DFT results

Zr2Ni2AlBi [No. 122] / r²SCAN / entropy of lattice vibrations at 50 K 13.2 J/(mol K) / entropy of lattice vibrations at 100 K 53.4 J/(mol K) / entropy of lattice vibrations at 200 K 129.0 J/(mol K) / entropy of lattice vibrations at 298 K 182.4 J/(mol K) / entropy of lattice vibrations at 600 K 283.2 J/(mol K) / entropy of lattice vibrations at 1000 K 358.8 J/(mol K)